the (001) Ho3Ag4Sn4 surface (Immm) (top layer half a layer of Ho, then HoSn2) was studied in r²SCAN, where its work function Φ equals 3.00 eV.
the (10-10) InTeS2 surface (R-3m) (d_slab = 5.4 Å) was studied in PBEsol, where its work function Φ equals 5.11 eV.
Within r²SCAN, the (051) Cu2SnO3 surface (Imm2) (top layer Sn (out of SnO), then O) is found to have a work function Φ of 4.73 eV.
The (100) surface of NiCu2Al (I4/mmm) (3.5 Å film) was studied in PBEsol, where its work function Φ equals 4.51 eV.
The (111) surface of Sc3In5 (Cmmm) was studied in r²SCAN, where its work function Φ equals 3.74 eV.
Within r2SCAN+rVV10, the (001) Ta2WSi6 surface (I4/mmm) is found to have a work function Φ of 4.30 eV.
Within r²SCAN, the (100) Cu5Zn2Al surface (I4/mmm) (d_slab = 5.6 Å) is found to have a work function Φ of 4.53 eV.
The (100) surface of Hf2WTiO8 (Imm2) (10.0 Å film) was studied in BLYP, where its work function Φ equals 4.25 eV.